First-principles data

hexagonal AlAuHf (P-62m, No. 189), element: Au by PBEsol, harmonic, at constant volume → isochoric heat capacity at T = 298 K from harmonic lattice dynamics (DFT-PBEsol) 70.5 J/(mol K)
chalcopyrite zinc silicon arsenide (ZnSiAs2) by PBEsol, harmonic → PBEsol ω_upper/ω_lower of the first phonon gap (1 if gapless) 1.48, ZPE (PBEsol) 39.2 meV atom⁻¹, S_vib (298 K, PBEsol) 121.2 J/(mol K), isochoric heat capacity at T = 298 K from harmonic lattice dynamics (DFT-PBEsol) 90.0 J/(mol K); vs expt.: standard entropy 129 J/(mol K) (298 K, integrated from measured Cp, low-temperature calorimetry)
rhombohedral MgGeN2 (magnesium germanium nitride) (R3m, No. 160) by PET-OMAD-S (machine-learned potential) → frequency of the lowest Γ-point optical mode (negative values denote imaginary frequencies) 128.9 cm⁻¹, directionally averaged linear coefficient of thermal expansion (CTE) at 300 K 5.738 ppm/°C, basal-plane linear expansion coefficient α_⊥ at 300 K 6.669 ppm/°C, c-axis coefficient of thermal expansion (CTE) at 300 K 3.877 ppm/°C, average Grüneisen parameter at 300 K 0.966, C_p(300 K) 70.76 J/(mol K)
hexagonal Sn2BeMo3Ta3 (P-62m, No. 189), element: Sn by a learned potential, harmonic, on a structure that the potential relaxed and DFT didn't → upper-to-lower edge frequency ratio of the lowest phonon band gap (machine-learning potential, 1 if no gap) 2.35, E_ZP (ML potential) 38.4 meV atom⁻¹, S_vib (298 K, MLIP) 279.9 J/(mol K), average vibrational frequency of Sn from a machine-learning potential 166 cm⁻¹, rms displacement of Sn along one axis at 298 K from a machine-learned potential 0.063 Å